Calculations on YTi2N3 [P-3m1] with SCAN+rVV10 yield a formation energy from the elements of -2.0 eV per atom. Calculations on cubic YLiTl2I6 [Fm-3m, no. 225] with WC yield a formation energy from the elements of -1.3 eV per atom. Calculations on Sb2S2Te [I4/mmm] with DFT-LDA (remark: doubtful: it includes the strain energy of another functional's geometry) yield a formation energy from the elements of -0.1 eV per atom. Calculations on NaCu2VSe4 [P-42m] with HSE yield a formation energy from the elements of -0.7 eV per atom.